formula  symmetry  method  result
Al₄GeO₈  C2/m  r2SCAN meta-GGA  phonon entropy at 50 K 3 J/(mol K); phonon entropy at 100 K 20 J/(mol K); phonon entropy at 200 K 83 J/(mol K); phonon entropy at 298 K 153 J/(mol K); phonon entropy at 600 K 330 J/(mol K); phonon entropy at 1000 K 482 J/(mol K)
intermetallic CaAg₃In₂  C2/m  r2SCAN, harmonic, at constant volume  constant-volume heat capacity at 298 K (r2SCAN, harmonic approximation) 146.4 J/(mol K)
CeCmO₄  P4/mmm  r2SCAN, harmonic  r2SCAN ratio of the top to the bottom of the first phonon gap (1 if gapless) 1; zero-point energy EZP from r2SCAN phonons 54.1 meV/atom; harmonic vibrational entropy at 298 K from r2SCAN 2.72 k_B per atom
Y4CP  C2/c  r2SCAN+rVV10  energy above the convex hull 72 meV/atom; crystal binding energy relative to isolated atoms 5.54 eV/atom; density of states at the Fermi level 0.55 per eV per atom; bare electronic specific heat coefficient γ 7.74 mJ/(mol K²); density 4.40 g/cm^3
niobium zinc boride (Nb₅ZnB₂)  I4/mcm  r2SCAN meta-GGA  energy above the convex hull 81 meV/atom; crystal binding energy relative to isolated atoms 6.16 eV/atom; density of states at the Fermi level 0.57 per eV per atom; bare electronic specific heat coefficient γ 10.80 mJ/(mol K²); density 7.94 g/cm^3
niobium silicide (NbSi)  Pm3̄m  PBEsol+DMFT  Sommerfeld coefficient 3.716 mJ/(mol K²)
NbRu4Al3  P4/mmm  PBEsol+DMFT  Sommerfeld coefficient 10.632 mJ/(mol K²)
intermetallic PtCu₂Al₄  Cmmm  DFT (PBEsol)  min. optical phonon freq. at Γ (imag. as negative) 93.52 1/cm; linear CTE α_avg (300 K) 12.26 ×10⁻⁶ K⁻¹; overall Grueneisen parameter (T = 300 K) 1.941; Cp (300 K) 162.96 J/(mol K); S_298.15 204.12 J/(mol K)